First-principles data

Compound	Space group	Theory	Result	experiment
Bi2SnSe4	R-3m	r2SCAN+rVV10 shifted to the HSE06 gap	ordinary refractive index at 589 nm 5.64; n (E ∥ c, λ = 589 nm) 5.25	-
Na3Ta2NbN6	#12	r2SCAN shifted to the HSE06 gap	refractive index n for 589 nm light polarised normal to (001) 2.50; refractive index n along [010] at λ = 589 nm 3.40; refractive index at 589 nm for light polarized along a 3.40	-
Li2CaRuCl8	#2	r2SCAN+rVV10 shifted to the HSE06 gap	principal refractive index at 589 nm (axis nearly normal to the ab plane) 1.96; principal refractive index at 589 nm (6° from a) 2.18; refractive index at 589 nm in a direction 11° from the b axis 2.68	-
C8H20Br4N2Pb	#14	r2SCAN+rVV10 shifted to the HSE06 gap	refractive index n for 589 nm light polarised nearly normal to the b–c plane 1.86; n(589 nm) at 5° from c 1.94; refractive index n along [010] at λ = 589 nm 1.94	-
Li2CeSmSe4	#10	r2SCAN shifted to the HSE06 gap	refractive index at 589 nm normal to the bc plane 2.34; refractive index n along [010] at λ = 589 nm 2.45; n (E ∥ c, λ = 589 nm) 2.45	-
C10H19NO6	#1	r2SCAN+rVV10 shifted to the HSE06 gap	principal refractive index at 589 nm (40° from a) 1.60; n(589 nm) at 8° from c 1.61; refractive index at 589 nm in a direction 24° from the b axis 1.63	-
Rb2Hg2Te2Se	#12	r2SCAN+rVV10 shifted to the HSE06 gap	principal refractive index at 589 nm (15° from a) 2.86; refractive index n along [010] at λ = 589 nm 2.84; n(589 nm) at 51° from c 3.46	-
V4O3F9	#1	r2SCAN+U shifted to the HSE06 gap	n(589 nm) at 30° from c 1.73; principal refractive index at 589 nm (39° from a) 2.03; refractive index at 589 nm in a direction 42° from the b axis 2.51	-
K2Th(BO3)2	#166	r2SCAN shifted to the HSE06 gap	ordinary refractive index at 589 nm 1.71; n (E ∥ c, λ = 589 nm) 1.65	-
Cu2Mg3(AsO4)3	C2/c	r2SCAN shifted to the HSE06 gap	n(589 nm) at 7° from c 1.74; refractive index n for 589 nm light polarised nearly normal to the b–c plane 1.77; refractive index n along [010] at λ = 589 nm 1.81	-
CoSn(BO3)2	#148	r2SCAN+U shifted to the HSE06 gap	ordinary refractive index at 589 nm 1.88; n (E ∥ c, λ = 589 nm) 1.79	-
TiO2	Pnma	r2SCAN shifted to the HSE06 gap	refractive index at 589 nm for light polarized along a 2.00; refractive index n along [010] at λ = 589 nm 1.96; n (E ∥ c, λ = 589 nm) 1.97	TiO2 (rutile, P42/mnm): refractive index 2.5 (at 1000 nm, in the basal plane), refractive index 2.7 (at 1000 nm, along c)